{"formula": "InN3Sc2", "sg": "P-3m1, No. 164", "case": "uniaxially strained by -0.5% along [0001]", "xc": "r2SCAN", "avg. transverse strain ε_T [%]": 0.094}
{"formula": "Pd3V2", "sg": "I4/mmm, No. 139", "case": "uniaxially strained by -1.5% along [110]", "xc": "r2SCAN", "avg. transverse strain ε_T [%]": 0.635}
{"formula": "CaLa2Zn6", "sg": "P6/mmm, No. 191", "case": "uniaxially strained by +1.5% along [0001]", "xc": "r2SCAN", "avg. transverse strain ε_T [%]": -0.355}
{"formula": "Hg2Li2PSb", "sg": "R3m, No. 160", "case": "uniaxially strained by -1.5% along [1-100]", "xc": "r2SCAN", "avg. transverse strain ε_T [%]": 0.449}
{"formula": "Hg4SSeTe2", "sg": "I-42m, No. 121", "case": "uniaxially strained by -1.2% along [110]", "xc": "r2SCAN", "avg. transverse strain ε_T [%]": 0.433}